With r2SCAN meta-GGA, we obtain for Pb3GeO8 (P2) (-4.5% biaxial strain in the (001) plane, other dimensions held) a mean nearest-neighbor separation of 1.951 Å, a shortest bond length from O to its first coordination sphere of 1.835 Å and a maximum first-shell O–neighbour separation r_max of 2.148 Å. Calculations on a (10-10) thin film of Zn2MgO3 (about 10 Å thick ({211} on the underlying cubic axes), with Cu for the outermost Zn) with DFT (PBEsol) yield a mean nearest-neighbor separation of 1.977 Å, a thickness between the outermost atoms of 9.226 Å and a substituent–host nearest-neighbor distance in the film of 1.871 Å.